DFT results

Crystal	Space group	Functional	High-energy cut-off of the phonon spectrum [meV]
Mo2NiB2	Immm, No. 71	DFT-r2SCAN	84
Mg4IrCu	I422, No. 97	DFT-r2SCAN	41